First-principles data

Compound; Space group; Case; Theory; Remark; Most favorable charge state for all E_F from VBM to CBM [e]
wurtzite GaN; P63mc; Zn on Ga's site next to interstitial H; HSE06; shallow levels aren't counted; 0
Si; -; B–Sb complex (B_Si–Sb_Si); HSE06; shallow levels aren't counted; 0
rutile GeO2; P42/mnm; Al on Ge's site next to Sb on Ge's site; HSE06; shallow levels aren't counted; 0
monoclinic GaInO4Zn; P2/m, monoclinic; Ga–Sn complex (Ga_Zn–Sn_In), an ordered alloy; HSE06; shallow levels aren't counted; 2